Computed values

CuTaO3 (C2/m) was studied in an optimally tuned hybrid (PBE-based), where its optimally tuned αSR equals 32.5 % and its Wannier function spread (tuning orbital) equals 0.64 Å².